Computed values

lanthanum tantalum oxide (La3TaO7) (P-1, No. 2), neutral point defect V_{Ta}, site 1b at 0 0 0.5, Ta-rich / r2SCAN / ΔE_f without atomic relaxation: 20.21 eV / ΔM_net: 1 μB